We ran BLYP on 4H-Ge and found that its volume of the unit cell (8 atoms) is 205.8 Å³.
When EuIrAl4Si2 (europium iridium aluminum silicide) [P4/mmm] is calculated with r²SCAN, the volume of the unit cell is 144.6 Å³ and the number of atoms in the cell is 8.
We ran LDA on Hf2W intermetallic [Cmmm] and found that its volume of the unit cell is 221.0 Å³ and its number of formula units Z is 4.
When Ba3MgAg2 [P4/mmm] is calculated with HISS, the volume of the unit cell (Z = 1) is 227.7 Å³.
We ran PET-MAD-S 1.6 (machine-learned potential) on KScSe2 (potassium scandium selenide) [R3m] and found that its volume of the unit cell (hexagonal axes) is 316.2 Å³ and its number of atoms in the cell is 12.
When ZrSn2Se6 (zirconium tin selenide) [C2/m] is calculated with r2SCAN+rVV10, the volume of the unit cell (Z = 2) is 473.6 Å³.
When Co3AgCuIn intermetallic [P3m1] is calculated with MACE-MPA-0 (machine-learned potential), the volume of the unit cell (Z = 1) is 83.42 Å³ and the volume per atom is 13.90 Å³.
We ran r²SCAN on gamma-CsPbI3 [Pnma] and found that its volume of the unit cell (20 atoms) is 932.9 Å³.